First-principles data

Crystal & Symmetry & Method & Bulk elastic modulus [GPa] \\
\hline
AsP$_2$Ru$_3$Ti$_3$ & P$\bar{6}$2m & r2SCAN+rVV10 & 230 \\